CaBiO3 (R-3); DFT-r2SCAN; absorption cross section per unit volume of a small sphere in water from 400 to 700 nm 5.3 μm²/μm³; absorption cross section per unit volume of a small sphere in water from 700 to 1350 nm 0.93 μm²/μm³